First-principles data

AgTiF5 in Immm
functional: DFT-r2SCAN
remark: has imaginary modes
electronic permittivity: 2.85
ionic permittivity: 14.6
refractive index: 1.69
birefringence: 0.156
reflectance below the gap: 0.065
electronic polarisability: 10.0 Å³ per formula unit